Computed values

According to r2SCAN, CsAgH₂ in #122 has a mean atoms-in-molecules (AIM) charge on Cs of 0.76 e, a mean atoms-in-molecules (AIM) charge on Ag of 0.02 e and a mean atoms-in-molecules (AIM) charge on H of -0.39 e.

At the r2SCAN level, ScCoIn₂ in #63 shows a plasma frequency ωp of 2.54 eV, an RMS Fermi velocity of 3.67 ×10⁵ m/s, a ρλ of 30.9 ×10⁻¹⁶ Ω m², a lowest plasma frequency ωp of 0.95 eV, a plasma frequency along the direction where it is highest of 3.15 eV and a figure of merit ρλ along the optimal transport axis of 20.6 ×10⁻¹⁶ Ω m².

According to r2SCAN+rVV10, a-C:H (50 at.% H, 1.605 g/cc) (remark: a learned potential made the glass) has a harmonic heat capacity at 100 K of 0.304 J/(g K), a harmonic heat capacity at 150 K of 0.512 J/(g K), a harmonic heat capacity at 200 K of 0.716 J/(g K), a harmonic heat capacity at 250 K of 0.921 J/(g K), a harmonic heat capacity at 300 K of 1.13 J/(g K) and a harmonic heat capacity at 400 K of 1.53 J/(g K).

According to r2SCAN+rVV10, CsErZnTe₃ in #63 has a me* of 0.50 m₀.

According to r2SCAN, Nb₆PtPb in #210 has a ΔHf of -0.18 eV per atom.

According to r2SCAN+rVV10, C3H3AgN2O3S in P21/c has an effective mass of electrons in the layer plane of 1.6 m₀, an electron DOS mass mde of 1.8 m₀, a Nc at 300 K of 5.9e+19 cm^-3, an energy of the next conduction band above the lowest one of 0.00 eV, a hole eff. mass of 20 m₀ and a mh* (∥ layers) of 14 m₀.

According to r2SCAN with spin–orbit coupling, CaSn2F6 in P-1 has a valence-band spin splitting of 0.00 meV, an α (VB spin splitting) of 0.00 eV Å, a spin-splitting energy ΔE (CB) of 0.00 meV and a k-linear conduction-band spin-splitting coefficient of 0.00 eV Å.

At the r2SCAN level, Ta₂FeB₂ in #127 shows a net spin moment of 0.00 μB per atom.

At the r2SCAN level, MgZnSeS in P3m1 shows a Kurtz–Perry effective second-harmonic generation coefficient dKP of 5.72 pm/V, a maximum second-order NLO coefficient d for co-polarized fundamental and SH waves of 8.35 pm/V and a Miller's delta of 0.095 pm/V.

At the r2SCAN level, RbCuO₂ in #63 shows a me* of 1.80 m₀.

At the LDA level, Mo₄S₃Se₃Te₂ in #156 (remark: doubtful: it includes the strain energy of another functional's geometry) shows a ΔHf of -0.52 eV per atom.

At the LAK level, C₁₆H₁₀ZnN₄O₂ in #2 (pressure: 1 GPa) shows an orientationally averaged effective hole mass (harmonic average) of 1.971 m₀.